Simulation summary

- K2Ag4S3 (C2/m): r2SCAN meta-GGA unit cell volume (Z = 4) 824.4 Å³
- Au15AgSn4 (P4/mmm): PET-OMat-S (machine-learned potential) unit cell volume (20 atoms) 387.0 Å³